| Crystal | Method | Work of separation W_sep [J/m2] | Shortest distance across the interface [angstrom] | Interfacial dipole energy [eV] |
|---|---|---|---|---|
| P63/mmc K3Bi(10-10) on Ibam SiSe2(110) | r2SCAN+rVV10 | 0.25 | 3.31 | -1.56 |